Computed values

Task: estimate the r2SCAN with spin-orbit coupling result for cubic TaCu3Te2Se2 (F-43m) (temperature: 900, doping: 19).
Answer: conductivity mass with 10¹⁹ electrons per cm³ at 900 K 3.01 mₑ, peak power factor with electrons at 900 K for 10 fs 16.3 μW/(cm K²), peak power factor with electrons at 900 K for 10 fs along the best axis 16.3 μW/(cm K²), conductivity mass with 10¹⁹ holes per cm³ at 900 K 0.94 mₑ, peak power factor with holes at 900 K for 10 fs 36.5 μW/(cm K²) and peak power factor with holes at 900 K for 10 fs along the best axis 36.5 μW/(cm K²)